At the r2SCAN level, Ta4CuP in #124 shows a magnitude of CQ(Cu) of 3.58 MHz, a frequency of the uppermost Cu NQR line of 1.79 MHz, an EFG Vzz (P) of 7.17 ×10²¹ V/m² and an asymmetry parameter of the electric field gradient at P of 0.00.

At the rVV10 level, Bi4Si3O12 in I-43d shows a G_iso of 51.6 GPa, an E (polycrystalline average) of 124 GPa, an aggregate Poisson's ratio of 0.201, a C11 of 146 GPa, a C12 of 30.8 GPa and a C13 of 30.8 GPa.

According to r2SCAN+rVV10, CsKWS4 in #11 has a hole effective mass along the b axis of 0.77 m₀ and a mh* (∥ a) of 1.1 m₀.

According to PBEsol, the point defect Au_Cu in stannite Cu2CdGeSe4 (25% Au) has a calculated ε(lowest unoccupied) − ε(highest occupied) of 0.028 eV.

At the r2SCAN level, Pd8AgBi2 in #71 shows a CIELAB lightness L* of 83, a color coordinate a* of 1, a CIELAB b* (+ yellow, − blue) of 4 and a chroma in the CIE L*a*b* colour space of 4.

According to r2SCAN, the (010) surface of Ca3MgIn in Cmcm (ending in 2 Ca over MgIn) has a half the trace of the surface stress tensor (tensile positive) of 0.3 N/m.

At the PBEsol+SOC level, TaMnNi5Rh in #47 shows a net magnetization of 0.5 Bohr magnetons per atom.

At the r2SCAN with HSE06 band edges level, C on P's site in Ca4AsPO in I4mm shows an emission linewidth at room temperature for electron capture by the 0 charge state of 0.37 eV.

According to r2SCAN + spin-orbit coupling, p-type carriers in Tl3VS4 in #217 has a S (900 K, doping 1e+18 cm⁻³) of 847 μV K⁻¹, a S (900 K, doping 1e+19 cm⁻³) of 649 μV K⁻¹, a S (900 K, doping 1e+20 cm⁻³) of 451 μV K⁻¹ and a S (900 K, doping 1e+21 cm⁻³) of 254 μV K⁻¹.

According to r2SCAN+rVV10, Bi(AsF6)F2 in P21/m has a Bader partial charge averaged over Bi sites of 2.31 e, a Bader partial charge averaged over As sites of 3.27 e and a Bader partial charge averaged over F sites of -0.70 e.

According to r2SCAN, RaBe2H6 in #15 has a calculated Eg^dir of 2.90 eV and a calculated band gap including spin-orbit coupling of 2.91 eV.

According to HSE06, SrCu2Sn2 in #12 (+2% uniaxial strain along [001]) has a lowest optical phonon frequency at Γ (imaginary shown as negative) of 90.25 cm^-1.